DFT results

crystal; symmetry; functional; remark; result; experimental value
ZnAlAsS; R3m; r²SCAN; -; "electronic permittivity 6.76; ionic permittivity 3.02; refractive index 2.60; birefringence 0.013; reflectance below the gap 0.197; electronic polarisability 13.4 Å³ per formula unit"; -
scheelite-type LuVO4; I41/a; HSE; -; "electronic permittivity 4.48; refractive index 2.12; birefringence 0.098; reflectance below the gap 0.128; electronic polarisability 8.70 Å³ per formula unit"; -
ZnAl4O7; C2/c; r²SCAN; -; "electronic permittivity 2.82; ionic permittivity 14.3; refractive index 1.68; birefringence 0.037; reflectance below the gap 0.064; electronic polarisability 12.3 Å³ per formula unit"; -
α-FeP4; P21/c; HSE; -; "electronic permittivity 13.3; refractive index 3.65; birefringence 0.068; reflectance below the gap 0.325; electronic polarisability 13.8 Å³ per formula unit"; -
beta-MoSi2; P6222; HSE; -; "electronic permittivity 23.1; refractive index 4.81; birefringence 0.279; reflectance below the gap 0.430; electronic polarisability 8.39 Å³ per formula unit"; MoSi2 (C11b, I4/mmm): refractive index 4.781 (single crystal, at 619.9 nm, along c, ellipsometry)
Ba4MgSi2N6; Fddd; HSE; -; "electronic permittivity 5.06; refractive index 2.25; birefringence 0.067; reflectance below the gap 0.148; electronic polarisability 31.4 Å³ per formula unit"; -
SrIrF6; Fm-3m; r2SCAN and HSE06; has imaginary modes; "electronic permittivity 1.98; ionic permittivity 1.90; refractive index 1.41; birefringence 0.000; reflectance below the gap 0.029; electronic polarisability 9.63 Å³ per formula unit"; -
CaCu3Cr2Sb2O12; Pn-3; HSE; -; "electronic permittivity 4.60; refractive index 2.14; birefringence 0.000; reflectance below the gap 0.133; electronic polarisability 27.0 Å³ per formula unit"; -